Compound; Space group; Case; Functional; Remark; Average electron effective mass [m_e]
α-TeO2; P4_12_12; biaxial ε∥ = +3%, (001) plane; HSE06; -; 0.87
AgInAs2O7; C2/c; -; r2SCAN; -; 0.35
Ba6TeS5; C2/m; -; r2SCAN+rVV10; -; 0.44
InSbSe2; C2/m; -; r2SCAN; -; 0.12
Tl4HgCl4; I4/m; -; r2SCAN+rVV10; -; 0.82
C16H10N4; P-1; -; r2SCAN+rVV10; -; 1.60
KLiPu2S4; Cmcm; -; r2SCAN; -; 2.40
NiSe5SF2; P1; -; rev-vdW-DF2; -; 0.96
CsBC2F8; P21/m; -; r2SCAN; -; 1.10
Ba4Sn3O10; I4/mmm; -; SOGGA11; -; 0.37
Sr3RuN3; Cmcm; -; r2SCAN; -; 1.50
Cu2TcBr6; R-3; -; r2SCAN+rVV10; -; 2.80
Cr(Se2O5)(HSeO3); P2_1/c; -; r2SCAN+U; -; 5.00
ThTeF2; Pmmn; -; PBEsol; doubtful; 1.78
Li5PS; P4/mmm; -; r2SCAN+D3(BJ)-ATM; -; 0.49
Cs4ZnCdSb2H2; Pm; ε = +1% along [001], all other strain components zero; r2SCAN; -; 0.42
Ba2MnSi2O7Cl; P4bm; -; r2SCAN+U; -; 2.70
HfZr2O6; P-3m1; -; PBEsol; -; 0.81
C26H20B2F8N8Pd; P-1; -; r2SCAN+rVV10; -; 12.00
RbU2O5F; P4/mmm; -; r2SCAN+U; -; 3.10
Be4CdTe5; I-4m2; -; TM; -; 0.39
Ba2Y2CuPtO8; Pnma; -; r2SCAN; -; 31.00
KCsS; P6_3/mmc; -; PBEsol; -; 0.30
TlBi2MnO6; P1; -; r2SCAN+U; -; 1.40